DFT results

DFT (r2SCAN) gives Ba2Pd3O5 (Cmmm) (at 5 GPa) a density of states within about 0.2 eV of the Fermi level of 0.521 states/eV per atom.
DFT (r2SCAN) gives potassium calcium fluoride (K3CaF6) (P21/c) a mean Bader basin volume (K) of 20.0 Å³, a mean Bader basin volume (Ca) of 11.8 Å³ and a mean Bader basin volume (F) of 18.6 Å³.
DFT (r2SCAN) predicts that calcium erbium ruthenium oxide (Ca2ErRuO6) (P21/c) has a nearest neighbours (Ru–O) of 1.95 Å, a nearest neighbours (Er–O) of 2.19 Å and a nearest neighbours (Ca–O) of 2.33 Å.
DFT (r2SCAN) gives lanthanum titanium palladium germanide (La2TiPd3Ge4) (P-4m2) an electrons per atom (filled shells, Pd 4d) of 9.2, a band centre from the Fermi level (filled shells, Pd 4d) of -3.57 eV, an electrons per atom (filled shells, Ge 4s) of 1.4, a band centre from the Fermi level (filled shells, Ge 4s) of -8.63 eV, an electrons per atom (filled shells, Ge 4p) of 2.9 and a band centre from the Fermi level (filled shells, Ge 4p) of -2.83 eV.
r2SCAN with HSE06 band edges predicts that a V_{O} center in Zr(PO4)F (C2/c) (Wyckoff site 8f, x = 0.16, y = 0.01, z = 0.41, optimal growth conditions for forming this defect) has a formation energy with Fermi level in mid gap of 1.21 eV.
DFT (r2SCAN) predicts that tantalum oxide (TaO) (Pm-3m) has a density of 13.17 g/cm³, an energy above competing phases of 23 meV/atom, a cohesive energy of 7.56 eV/atom and a states at Fermi level of 0.27 per eV per atom.
DFT (r2SCAN) predicts that intermetallic MgAg3ZnGa (P21/m) has an absorption of a small sphere in water (400 to 700 nm) of 11 μm²/μm³ and an absorption of a small sphere in water (700 to 1350 nm) of 1.9 μm²/μm³.
MACE-MPA-0 (machine-learned potential) predicts that NaBaLaWO6 (F-43m) has a lowest optical phonon at the zone centre (negative if imaginary) of -129.5 cm⁻¹.
r2SCAN+U shifted to the HSE06 gap predicts that Ag4MgMo2Te8O24 (P1) has a theoretical onset above band gap of 0.54 eV, an onset of direct absorption at 10 per μm of 3.83 eV, a direct absorption at 589 nm of 0.00 per μm and an efficiency of an ideal solar cell 0.5 μm thick by direct absorption of 6.5 %.
vdW-DF-cx gives Li2YInSeS3 (Pm) a formation energy of -1.53 eV per atom.
hybrid DFT (HSE06) gives aragonite-type PrBO3 a volume of 12.0 Å³ per atom.
r2SCAN+rVV10 predicts that thorium antimonide (ThSb) (Pm-3m) has a mean Bader charge (Th) of 1.43 e and a mean Bader charge (Sb) of -1.43 e.
DFT (r2SCAN) gives olivine-type CaMgGeO4 a highest polar longitudinal frequency of 833 cm-1.
r2SCAN+rVV10 gives RbNa(NH2)2 (Pnma) a hole mass (along b) of 0.86 m_e, a hole mass (along c) of 9.9 m_e and a hole mass (along a) of 17 m_e.
r2SCAN+D3 gives EuMg2Sb2 (P-3m1) a theoretical band gap of 0.14 eV.
DFT (r2SCAN) predicts that strontium magnesium oxide (SrMg2O3) (Immm) (at a temperature of 600 K) has a lattice thermal conductivity of 5.5 W/(m K), an isotopically pure lattice thermal conductivity of 5.6 W/(m K), a lattice thermal conductivity in 100 nm grains of 4.3 W/(m K), a lattice thermal diffusivity of 1.7 mm²/s, an isochoric heat capacity of 3.18 MJ/(m³ K) and a heat capacity weighted anharmonic linewidth percent of frequency of 4.3.